First-principles data

Rh4IrCu [C2/m] / r2SCAN / average Bader charge of Rh: -0.01 e / average Bader charge of Ir: -0.22 e / average Bader charge of Cu: 0.27 e
CaGeO3 [I4_1/a] / r2SCAN with independent particles and HSE06's gap, at 589 nm / birefringence Δn at 589 nm for a photon energy below the direct gap: 0.001 / index of refraction at λ = 589 nm (if hν is below the direct bandgap): 1.82
MoIr2Zn [P4/mmm] / PBEsol / elastic modulus C13: 208.2 GPa / elastic modulus C33: 337.9 GPa / elastic modulus C44: 164.4 GPa / ν (Hill average): 0.282 / polycrystalline P-wave velocity: 5.294 km s⁻¹ / polycrystalline transverse sound velocity: 2.915 km s⁻¹
La5Sn3C [P63/mcm] / r2SCAN / bulk modulus B: 56.1 GPa
K3AmF7 [Cm] / r2SCAN / hull distance: 17 meV atom⁻¹ / cohesive energy of the solid: 4.31 eV atom⁻¹ / density: 3.95 g/cm^3 / heat of formation with spin-orbit effects included: -3.354 eV atom⁻¹
RuZn2Al [Immm] / r2SCAN / absorption cross section per unit volume of a small sphere in water from 400 to 700 nm: 12 μm²/μm³ / absorption cross section per unit volume of a small sphere in water from 700 to 1350 nm: 3.8 μm²/μm³
Sr3P3N7 [P2/c], at 300 K / r2SCAN / median mean free path of heat-carrying phonons: 49 nm / median group speed of heat-conducting phonon modes: 3.3 km s⁻¹ / κ-weighted median phonon relaxation time: 13 ps
P63/mmc CrSb(10-11) on I4/mcm Hf2Si(101) / r2SCAN+rVV10 / ideal work of separation (W_sep): 2.71 J/m^2 / shortest nearest-neighbour distance across the interface: 2.37 Å / contact potential difference V_CPD: 0.14 eV
BiSb3Nb4O16 [P1] / r2SCAN+D3(BJ) / ⟨ε∞⟩: 5.354 / isotropically averaged refractive index n(λ → ∞): 2.314
Mg4In3Ga(110) slab [P4/mmm], 4.5-Å-thick slab / HSE12 (remark: doubtful: it includes the strain energy of another functional's geometry) / surface energy per unit area: 0.66 J/m^2
Pt4Zn3Al(101) slab [I4/mmm], terminated by half a plane of Zn over Pt, Zn, Pt and Zn / r2SCAN / workfunction: 4.62 eV
ZrMn2O6 [P-31m], fixed TiMn2O6 cell / r2SCAN / net magnetization: 0.67 μB/atom